1. Hf₂WMo₃N₆ (P3m1): PBEsol volume of the unit cell 124.5 Å³, number of formula units Z 1, volume per atom 10.37 Å³
2. ZnGe5As2 (P2): r2SCAN+rVV10 volume of the unit cell (Z = 6) 1079 Å³
3. AgAuPdSn (F-43m): r2SCAN+rVV10 volume of the unit cell (16 atoms) 279.0 Å³
4. pyrochlore Y2Hf2O7 (Fd-3m): SevenNet-0 (machine-learned potential) volume of the unit cell (88 atoms) 1166 Å³
5. Be₃ZnTe₂S₂ (Cmm2): PET-MAD-S 1.6 (machine-learned potential) volume of the unit cell (Z = 2) 313.7 Å³
6. C12H10N2NiO4 (C2/c): r2SCAN+rVV10 volume of the unit cell (116 atoms) 1268 Å³
7. YScIn₂N₄ (Fmmm): PET-OMat-S (machine-learned potential) volume of the unit cell 840.7 Å³, number of formula units Z 8, volume per atom 13.14 Å³
8. 6H-gallium(III) arsenide: r2SCAN+rVV10 volume of the unit cell (12 atoms) 269.9 Å³
9. Lu₂Ni₂Ge (Immm): r²SCAN volume of the unit cell 170.7 Å³, number of atoms in the cell 10
10. MnMo2O7 (P-6m2): r²SCAN volume of the unit cell (10 atoms) 214.8 Å³
11. Ti15CrAl16 (P4/mmm): r²SCAN volume of the unit cell 513.6 Å³, number of atoms in the cell 32
12. Ba₁₀N₅IBr₄ (R-3m): r2SCAN+rVV10 volume of the unit cell (hexagonal axes, 60 atoms) 1757 Å³, volume per atom 29.28 Å³
13. NaNbO3 (Amm2): MACE-MPA-0 (machine-learned potential) volume of the unit cell 131.4 Å³, number of atoms in the cell 10
14. thallium antimony ditelluride (R-3m): PET-OMat-S (machine-learned potential) volume of the unit cell (hexagonal axes) 419.9 Å³, number of formula units Z 3, volume per atom 34.99 Å³
15. HfTi2Cr (Immm): MACE-MPA-0 (machine-learned potential) volume of the unit cell 133.3 Å³, number of atoms in the cell 8
16. Cu₃NiO₄ (Fmmm): r2SCAN+rVV10 volume of the unit cell (Z = 4) 331.8 Å³